First-principles data

PBEsol run on AuLiSb2 in C2/m (remark: doubtful: it relaxed to a cell whose proportions differ from the given one's by over 8%) finished: ΔE_f = -0.25 eV/atom
HSE06 run on Fe3K4MnO8 in P-4 finished: mean atomic volume = 15.5 Å³/atom